Calculated properties

Calculations on Cs3KV4N8 (P-4m2) with DFT-r2SCAN yield a formation energy per atom of -0.98 eV atom⁻¹. Calculations on RbSn3As3 (Pnma) with r²SCAN+rVV10 yield a formation energy per atom of -0.33 eV atom⁻¹. With DFT-r2SCAN, we obtain for Ti5O (C2/c) a formation energy per atom of -1.02 eV atom⁻¹. Calculations on Zr3PdZn2 (P4/mmm) with DFT-r2SCAN yield a formation energy per atom of -0.40 eV atom⁻¹. With r²SCAN+rVV10, we obtain for BrF (P212121) a formation energy per atom of -0.60 eV atom⁻¹. Calculations on Sb2In2Se3Te3 (R3m) with MACE-MPA-0+D3(BJ) (machine-learned potential) yield a formation energy per atom of -0.33 eV atom⁻¹. With DFT-r2SCAN, we obtain for Sr2GaSn6 (Amm2) a formation energy per atom of -0.31 eV atom⁻¹. Calculations on La3PdCu3 (Imm2) with DFT-r2SCAN yield a formation energy per atom of -0.33 eV atom⁻¹. Calculations on Cs2SnSb2S6 (P-3) with r²SCAN+rVV10 yield a formation energy per atom of -0.81 eV atom⁻¹. Calculations on BaMgBr4 (I41/a) with r²SCAN+rVV10 yield a formation energy per atom of -2.08 eV atom⁻¹. Calculations on CdBe5S5Se (P3m1) with DFT-r2SCAN yield a formation energy per atom of -1.04 eV atom⁻¹. With r²SCAN+U+rVV10, we obtain for CdMn3I8 (R-3m) a formation energy per atom of -0.81 eV atom⁻¹. With r²SCAN+D3(BJ), we obtain for C4H12P10S8 (P-1) a formation energy per atom of 0.00 eV atom⁻¹. With DFT-r2SCAN, we obtain for WPt8Zn2 (C2/m) a formation energy per atom of -0.34 eV atom⁻¹. With DFT-r2SCAN, we obtain for Mg4ZnSn3 (P4/mmm) a formation energy per atom of -0.06 eV atom⁻¹. Calculations on Zr2Sn3S6Se4 (P3m1) with r²SCAN+D3(BJ) yield a formation energy per atom of -1.00 eV atom⁻¹.